IO3 (space group P-1)
functional: r2SCAN+D4
conventional cell volume: 216.8 Å³
number of formula units Z: 4

silver aluminum telluride (AgAlTe2) (space group Pna21, orthorhombic)
functional: r²SCAN
unit-cell volume: 492.5 Å³
number of atoms in the cell: 16

La-Ir-Al compound LaIr3Al5 (space group Pnma, orthorhombic)
functional: r²SCAN
volume of the unit cell (36 atoms): 607.0 Å³

SrCaAl (space group Cmcm)
functional: r²SCAN
conventional cell volume: 457.9 Å³
number of atoms in the cell: 12

Mo-Pd-Zn compound MoPdZn2 (space group P4/mmm, tetragonal)
functional: rVV10
unit cell volume (Z = 1): 60.07 Å³

K2LiSb (potassium lithium antimonide) (space group Cmcm, orthorhombic)
functional: HSE06
cell volume V (16 atoms): 571.6 Å³
volume per atom: 35.73 Å³

molybdenum sesquisulfide (Mo2S3) (space group P-1, triclinic)
functional: r2SCAN+rVV10
unit cell volume (20 atoms): 331.4 Å³
volume per atom: 16.57 Å³

CaTe (space group P63/mmc)
functional: MACE-MPA-0 (machine-learned potential)
unit cell volume (4 atoms): 132.8 Å³

LaAuZnAs2 (lanthanum gold zinc arsenide) (space group P3m1, trigonal)
functional: r²SCAN
unit cell volume: 114.1 Å³
number of atoms in the cell: 5

Cd5Hg3Se6Te2 (space group R3m, rhombohedral)
functional: PBEsol
unit cell volume (hexagonal axes): 1431 Å³
number of formula units Z: 3
volume per atom: 29.82 Å³

HfZr3O8 (hafnium zirconium oxide) (space group Amm2, orthorhombic)
functional: r²SCAN
conventional cell volume: 269.1 Å³
number of formula units Z: 2

Ca-La-Bi compound Ca2La4Bi3 (space group I4/mmm, tetragonal)
functional: r²SCAN
unit cell volume (Z = 4): 1219 Å³

TaNb5Te12 (space group C2/m)
functional: r2SCAN+rVV10
conventional cell volume (36 atoms): 988.2 Å³

Mg2AgAlTe4 (magnesium silver aluminum telluride) (space group I-42m, tetragonal)
functional: PET-OMAD-S (machine-learned potential)
volume of the conventional unit cell (Z = 2): 506.4 Å³

BaCd2SbP (space group P3m1, trigonal)
functional: r2SCAN+rVV10
volume of the unit cell: 143.6 Å³
number of atoms in the cell: 5

open-framework Si (Si24) (space group Cmcm)
functional: Tersoff (force field)
volume of the conventional unit cell (24 atoms): 527.6 Å³

Nb-Ru-Rh-Al compound NbRuRhAl (space group P4mm, tetragonal)
functional: PBE
unit-cell volume: 59.17 Å³
number of atoms in the cell: 4

In3P2As (space group Cm, monoclinic)
functional: PET-MAD-S 1.6+D3(BJ) (machine-learned potential)
cell volume (Z = 4): 629.3 Å³

trilithium heptaphosphide (Li3P7) (space group P63, hexagonal)
functional: r²SCAN
unit cell volume: 470.2 Å³
number of formula units Z: 2

Na2Al2O(BO3)2 (space group P-31c, trigonal)
functional: r²SCAN
conventional cell volume (26 atoms): 306.8 Å³

Hg6SSe2Te3 (space group P3m1)
functional: r²SCAN
conventional cell volume: 383.5 Å³
number of formula units Z: 1

TiRuGe (space group P-62m)
functional: SOGGA
cell volume (Z = 3): 131.2 Å³

MoSbCl8 (space group Immm, orthorhombic)
functional: r2SCAN+U+rVV10
cell volume (20 atoms): 513.2 Å³
volume per atom: 25.66 Å³

Sr2AlO3H (space group I4mm, tetragonal)
functional: SevenNet-0 (machine-learned potential)
cell volume (Z = 2): 187.9 Å³